CrRh3, (100)-oriented slab, thickness ~8 Å, Ga replacing the outermost Cr atoms | r2SCAN (remark: doubtful) | work function φ: 4.8 eV
(100)-oriented L12 Ir3Nb surface, top layer 2 Ir, then NbIr | r2SCAN | work function φ: 5.0 eV
Li4MgHg3 (Immm), (010) surface | r2SCAN | work function φ: 3.5 eV
LiMg2Ga4 (I4/mmm), (110) surface | r2SCAN | work function φ: 3.8 eV
(110)-oriented AlRu4Ta3 surface (#123), 8.6-Å-thick slab | r2SCAN+SOC | work function φ: 4.7 eV
(103)-oriented BaSrZn surface (#107), top layer half a plane of Sr, then Ba | r2SCAN | work function φ: 2.5 eV
TaNb3 (Fm-3m), (211) surface | r2SCAN | work function φ: 3.8 eV
(101)-oriented A-site-ordered BaLaMn2O6 surface, top layer half a plane of BaO, then MnO2 | r2SCAN | work function φ: 3.5 eV
Ru2NbGe (Fm-3m), (111) surface | PBEsol | work function φ: 4.8 eV
(110)-oriented RhRuTiZn surface (#216), 4.3-Å-thick slab | r2SCAN+SOC | work function φ: 4.5 eV
NiZnGa4 (P4/mmm), (102) surface, no spin | PBEsol | work function φ: 4.2 eV
Pt2PdNi6 (P42/mnm), (100) surface, 3.8 Å film | PBEsol | work function φ: 4.8 eV
TaV3 (Fm-3m), (110) surface | PBEsol | work function φ: 4.8 eV
V7Ga (I4/mmm), (101) surface, ending in V over V, V, V, V, V and V | r2SCAN | work function φ: 3.9 eV
(101)-oriented B2C2Y surface (#140), 8.5-Å-thick slab | TASK | work function φ: 2.5 eV
(211)-oriented OTi3Zn2 surface (#213) | r2SCAN+rVV10 | work function φ: 3.7 eV
SrAgGa (P-6m2), (0001) surface, ending in AgGa over Sr | r2SCAN | work function φ: 4.2 eV
(001)-oriented D011 Al3Ni surface, 4.8-Å-thick slab | BEEF-vdW (remark: doubtful) | work function φ: 4.5 eV
(201)-oriented NbW4 surface (#12) | r2SCAN | work function φ: 4.0 eV
(001)-oriented CTiV2 surface (#63), top layer half a plane of V, then V | r2SCAN | work function φ: 4.0 eV
(01-13)-oriented Ag6CaGe2 surface (#164) | r2SCAN+rVV10 | work function φ: 4.1 eV
Rb5SnO3 (C2/m), (011) surface | r2SCAN+rVV10 | work function φ: 2.2 eV
(103)-oriented AsS4Th5 surface (#71) | PBEsol | work function φ: 2.8 eV
(001)-oriented α-MgPd3 surface, top layer 2 Pd, then MgPd | r2SCAN | work function φ: 5.0 eV